CaCu(CO3)2 (P-1) by r²SCAN => electron mass (at 3° from a) 7.7 m_e
K4NaCuAs2 (P63/mmc) by r2SCAN+rVV10 => electron mass (in the ab plane) 0.30 m_e, electron mass (along c) 0.21 m_e
CoMnAlO4 (P4122) by r2SCAN+U => electron mass (in the ab plane) 3.3 m_e
MgSe (R3m) by r2SCAN+rVV10 => electron mass (in the ab plane) 0.22 m_e, electron mass (along c) 0.22 m_e